Calculated properties

Pt$_3$Li$_2$As (space group No. 166) by r2SCAN meta-GGA => conventional cell volume (hexagonal axes) 292.0 Å³, number of formula units Z 3